Within NEVPT2, magnesium orthosilicate (Mg$_{2}$SiO$_{4}$) (Cmc2$_{1}$) is found to have a Ni²⁺ ³T_2 absorption band energy of 1.18 eV, a Ni²⁺ ³A_2 → ³T_1(F) transition energy of 1.99 eV and an E(³T_1(P)) of Ni²⁺ of 3.55 eV.